formula, space group, case, method, calculated absolute deviation of the G₀W₀ quasiparticle gap from 2.3 eV [eV]
K2MgCdP2, Ibam, start: r²SCAN, derived from G0W0@r2SCAN, 0.11